Computed values

Formula & Space group & System & Functional & Four-phonon scattering fraction for heat-carrying modes at 300 K from the Boltzmann transport equation with r2SCAN+U [%] & Mean free path at which the normalized cumulative κ$_{ph}$ reaches 0.5 at 300 K in r²SCAN+U BTE calculations [nm] \\
\hline
Gd$_{3}$CuO$_{6}$ & P-1 & temperature: 300 & r²SCAN+U & 14.6 & 19.5 \\